Task: estimate the r2SCAN meta-GGA result for cubic chromium (Im-3m, No. 229).
Answer: average net Bader charge per Cr atom 0.00 e

Q: What does HSE06 with spin–orbit coupling give for CB electrons in monoclinic Li2Nb4O11 (C2/m, No. 12)?
A: The absolute Seebeck coefficient S(T = 600 K) at doping level N = 1e+18 cm⁻³ is -662 μV/K, the absolute Seebeck coefficient S(T = 600 K) at doping level N = 1e+19 cm⁻³ is -464 μV/K, the absolute Seebeck coefficient S(T = 600 K) at doping level N = 1e+20 cm⁻³ is -266 μV/K and the absolute Seebeck coefficient S(T = 600 K) at doping level N = 1e+21 cm⁻³ is -77 μV/K.

Q: What does r2SCAN meta-GGA give for monoclinic sodium zinc phosphate (P21/c, No. 14) (for T = 300 K)?
A: The third-order force as a percentage of the second-order force for classical thermal displacements is 15.

Task: estimate the r2SCAN meta-GGA result for Cd4OS3 (Pmn21).
Answer: ρ_calc 5.14 g cm⁻³, E_hull (compound itself excluded from the hull) 37 meV/atom and crystal binding energy relative to isolated atoms 2.87 eV per atom

Task: estimate the HSE06 hybrid DFT result for rhombohedral Ag3ZrBr8 (R-3m, No. 166).
Answer: theoretical E_g 0.00 eV

Task: estimate the r2SCAN meta-GGA result for triclinic La6CrSn2S14 (P1, No. 1).
Answer: energy above the hull (EAH) 23 meV/atom, crystal binding energy relative to isolated atoms 5.13 eV per atom, ρ_calc 4.64 g cm⁻³ and formation enthalpy with spin-orbit coupling -1.868 eV per atom

Task: estimate the r2SCAN meta-GGA result for orthorhombic Ga2GeO5 (Pnnm, No. 58).
Answer: theoretical E_g 3.29 eV

Task: estimate the r2SCAN meta-GGA result for orthorhombic SrNiZrS3 (Cmcm, No. 63).
Answer: ε_2 at 3 eV excluding the intraband (Drude) term 4.6 and ε_2 at 5 eV excluding the intraband (Drude) term 6.0

Q: What does r2SCAN+rVV10 give for tetragonal Ca2Sc2Bi2S (I4/mmm, No. 139)?
A: The number of electrons in occupied 3p states per S atom is 4.8 and the normalized first moment of the occupied S 3p projected density of states about E_F is -5.94 eV.

Task: estimate the r2SCAN shifted to the HSE06 gap result for monoclinic Ag3HfF9 (Cc, No. 9).
Answer: theoretical excess of the optical onset over the energy gap 0.01 eV, optical absorption edge at 10 μm⁻¹ (direct transitions only) 1.25 eV, absorption coefficient at 589 nm from direct transitions 21 per μm and ideal solar cell efficiency for a 0.5 μm thick absorber with direct absorption only 32.8 %

Task: estimate the MACE-MPA-0 (machine-learned potential) result for tetragonal YHfZr6Cu4 (I4mm, No. 107).
Answer: elastic tensor component C44 59.66 GPa, VRH Poisson's ratio 0.312, polycrystalline longitudinal elastic wave velocity v_l 4.590 km/s, S-wave velocity of the polycrystalline material 2.401 km/s and Θ_D (elastic) 294.9 K

Q: What does r2SCAN meta-GGA give for Na3Tl3CoO8 (R-3m)?
A: The Weiss constant θ is 5.1 K.

Task: estimate the r2SCAN+U result for triclinic Y4MgCr3O12 (P-1, No. 2).
Answer: C11 307 GPa, C12 146 GPa, C13 119 GPa, C22 317 GPa, C23 126 GPa and C33 325 GPa

Task: estimate the r2SCAN meta-GGA result for tetragonal FeRh3Al2 (P4/mmm, No. 123).
Answer: saturation magnetisation μ_0M_s 0.64 T and electron spin polarisation at ε_F -47 %

Task: estimate the r2SCAN+rVV10 result for rhombohedral RbNa2AcCl6 (R3, No. 146).
Answer: m_e* (∥ ab) 0.48 m0 and effective mass of electrons along the crystallographic c axis 0.46 m0

Q: What does r2SCAN meta-GGA give for Hf2GaSb3 (P-4m2)?
A: The shear modulus is 66.4 GPa, the E is 163 GPa, the transverse contraction ratio is 0.23, the ρ_calc is 9.91 g cm⁻³, the inverse volume compressibility is 101 GPa and the universal anisotropy is 0.25.